First-principles data

According to r²SCAN, CaNiIn [Pnma] has a nearest neighbours (Ni–In) of 2.60 Å and a nearest neighbours (Ca–Ni) of 3.00 Å.
According to r²SCAN, Li4Tl3Pb [No. 139] has a nearest neighbours (Li–Tl) of 3.00 Å and a nearest neighbours (Li–Pb) of 3.02 Å.
According to r²SCAN+U, LiCrSnF6 [P312] has a nearest neighbours (Cr–F) of 1.92 Å, a nearest neighbours (Li–F) of 2.02 Å and a nearest neighbours (Sn–F) of 2.41 Å.
At the r²SCAN level, Y6ZnIn [No. 139] shows a nearest neighbours (Y–In) of 3.20 Å, a nearest neighbours (Y–Zn) of 3.20 Å and a nearest neighbours (Y–Y) of 3.52 Å.